DFT results

C7H14N4O3 in P-1
functional: r2SCAN with spin–orbit coupling
SOC-induced valence-band spin splitting: 0.00 meV
valence-band spin-splitting coefficient α: 0.00 eV Å
spin-orbit-induced spin splitting in the conduction band: 0.00 meV
conduction-band spin-splitting coefficient α: 0.00 eV Å

GaAlN2 in P3m1, no. 156
functional: r2SCAN with spin–orbit coupling
SOC-induced valence-band spin splitting: 0.00 meV
spin-orbit-induced spin splitting in the conduction band: 0.00 meV

Hf2Pd2AlSb in I-42d, no. 122
functional: r2SCAN with spin–orbit coupling
SOC-induced valence-band spin splitting: 55 meV
spin-orbit-induced spin splitting in the conduction band: 0.00 meV

C7H10Al3FNO12P3 in P-1, no. 2
functional: r2SCAN with spin–orbit coupling
SOC-induced valence-band spin splitting: 0.00 meV
valence-band spin-splitting coefficient α: 0.00 eV Å
spin-orbit-induced spin splitting in the conduction band: 0.00 meV
conduction-band spin-splitting coefficient α: 0.00 eV Å

Bi2O(SeO4)2 in P-1
functional: r2SCAN with spin–orbit coupling
SOC-induced valence-band spin splitting: 0.00 meV
valence-band spin-splitting coefficient α: 0.00 eV Å
spin-orbit-induced spin splitting in the conduction band: 0.00 meV
conduction-band spin-splitting coefficient α: 0.00 eV Å

Cs2KCo(CN)6 in P21/c, no. 14
functional: r2SCAN with spin–orbit coupling
SOC-induced valence-band spin splitting: 0.00 meV
valence-band spin-splitting coefficient α: 0.00 eV Å
spin-orbit-induced spin splitting in the conduction band: 0.00 meV
conduction-band spin-splitting coefficient α: 0.00 eV Å